Pb(111)/rutile-structured GeO2(110); r2SCAN+rVV10 (remark: this method failed a lab check: a work of adhesion's change between two substrates); separation work: 0.650 J/m^2; interfacial work of adhesion (bounded above by 2γ of the metal): 0.648 J/m^2; Young's contact angle: 66.9 °
Ta2C(10-10)/hexagonal Co(10-11); r2SCAN+rVV10; ideal work of separation (W_sep): 5.26 J/m^2; shortest distance across the interface: 2.40 Å; contact potential difference V_CPD: -0.478 eV
CuAlTe2(110)/CdSnAs2(110); r2SCAN+rVV10; ideal work of adhesion: 1.22 J/m^2; minimum film–substrate interatomic distance: 2.35 Å; interfacial dipole: 0.04 eV
Pmmm KAuO2(010) on F-43m InP(100); r2SCAN+rVV10; ideal work of separation (W_sep): 0.617 J/m^2; shortest distance across the interface: 2.31 Å; interfacial dipole: -3.18 eV
Immm CsS(101) on Fm-3m LiBr(100); r2SCAN+rVV10; ideal work of separation (W_sep): 0.252 J/m^2; shortest distance across the interface: 2.41 Å; interfacial dipole: -1.79 eV
Pm-3m RuAl(110) on P63/mmc Mg(10-11); r2SCAN+rVV10; ideal work of separation (W_sep): 2.76 J/m^2; shortest distance across the interface: 2.58 Å; contact potential difference V_CPD: 0.99 eV
CuAlSe2(103)/CuInSe2(103); r2SCAN+rVV10; ideal work of adhesion: 1.50 J/m^2; minimum film–substrate interatomic distance: 2.40 Å; interfacial dipole: 0.00 eV
NaCl(100)/hexagonal Si3N4(10-10); r2SCAN+rVV10; ideal work of separation (W_sep): 0.869 J/m^2; shortest distance across the interface: 2.22 Å; interfacial dipole: -2.22 eV
ScPO4(110)/CaGe2O5(10-1); r2SCAN+rVV10; ideal work of separation (W_sep): 1.48 J/m^2; shortest distance across the interface: 2.05 Å; interfacial dipole: 2.00 eV
Im-3m W(111) on R-3m SnSb2Te4(0001); r2SCAN+rVV10 (remark: this method failed a lab check: work of separation); ideal work of separation (W_sep): 1.82 J/m^2
Nb4N5(100)/Cu3Ge(001); r2SCAN+rVV10; ideal work of separation (W_sep): 1.78 J/m^2; shortest distance across the interface: 1.96 Å; contact potential difference V_CPD: -1.37 eV
cubic CdSe(110)/SrMg2Bi2(0001); r2SCAN+rVV10; ideal work of separation (W_sep): 0.70 J/m^2; shortest distance across the interface: 2.52 Å; interfacial dipole: 1.28 eV
Pd20Te7(01-12)/NaInS2(10-14); r2SCAN+rVV10 (remark: this method failed a lab check: work of separation); ideal work of separation (W_sep): 0.94 J/m^2
In(110)/TiAlN2(001) [rock salt (100)], fit 2; r2SCAN+rVV10; ideal work of separation (W_sep): 1.38 J/m^2; shortest distance across the interface: 2.64 Å; contact potential difference V_CPD: 2.38 eV
Fm-3m ScN(100) on F-43m ZrCoBi(100); r2SCAN+rVV10; ideal work of separation (W_sep): 1.46 J/m^2; shortest distance across the interface: 1.89 Å; interfacial dipole: -0.150 eV
P4/nmm HfSiS(001) on P63/mmc LiNbO2(0001); r2SCAN+rVV10 (remark: this method failed a lab check: work of separation); ideal work of separation (W_sep): 0.781 J/m^2